Within rev-vdW-DF2, PtTa$_2$S$_6$ (platinum tantalum sulfide) (C2/m, no. 12) is found to have a density of 7.14 g/cm³, an energy above competing phases of -23 meV/atom and a states at Fermi level of 0.13 per eV per atom.